First-principles data

[BEEF-vdW] rhombohedral Al4RuNi2 in No. 160: volume of the unit cell (hexagonal axes) = 291.5 Å³, number of atoms in the cell = 21, volume per atom = 13.88 Å³
[PBEsol] hexagonal LaYCl6 in No. 174: volume of the unit cell (8 atoms) = 194.0 Å³, volume per atom = 24.26 Å³
[GFN1-xTB (tight binding)] rhombohedral Ga7PAs4Sb2 in No. 160: volume of the unit cell (hexagonal axes, Z = 3) = 1059 Å³
[PET-OMat-S (machine-learned potential)] 1T-IrTe2: volume of the unit cell = 75.98 Å³, number of formula units Z = 1, volume per atom = 25.33 Å³
[LDA] tetragonal NbTiC2 in No. 123: volume of the unit cell = 41.22 Å³, number of atoms in the cell = 4
[HISS] tetragonal In3AlCd2Y6 in No. 107: volume of the unit cell = 620.6 Å³, number of atoms in the cell = 24, volume per atom = 25.86 Å³
[PBE] Rb2Mn5Sb4 in Cmcm: volume of the unit cell = 1150 Å³, number of atoms in the cell = 44
[GFN1-xTB (tight binding)] monoclinic Si4CGe3 in No. 8: volume of the unit cell (16 atoms) = 313.2 Å³, volume per atom = 19.58 Å³
[MACE-MPA-0 (machine-learned potential)] monoclinic BaAs3 in No. 14: volume of the unit cell (16 atoms) = 472.5 Å³
[optB88-vdW] orthorhombic In3Au3Ba in No. 59: volume of the unit cell = 354.5 Å³, number of atoms in the cell = 14
[revPBE] YAuGe in P63mc: volume of the unit cell (Z = 2) = 129.8 Å³
[PET-OMAD-S (machine-learned potential)] Y3Rh2LiIn3 in P-62m: volume of the unit cell (9 atoms) = 185.3 Å³